Simulation summary

Q: What does r2SCAN+rVV10 give for C$_{18}$H$_{34}$MnN$_4$O$_{14}$ [P$\bar{1}$, no. 2]?
A: The energy separation to the next valence band of the same spin is 0.27 eV and the energy offset to the valence-band maximum of the other spin channel is 1.63 eV.

Task: estimate the r²SCAN result for NaTcO(PO$_4$) [C2/c, no. 15].
Answer: energy separation to the next valence band of the same spin 0.00 eV

Task: estimate the r2SCAN+U+rVV10 result for K$_2$FeSnCl$_6$ [P$\bar{1}$, no. 2].
Answer: energy separation to the next valence band of the same spin 0.23 eV

Q: What does r²SCAN give for copper(II) selenite [Pbca, no. 61]?
A: The energy separation to the next valence band of the same spin is 0.00 eV.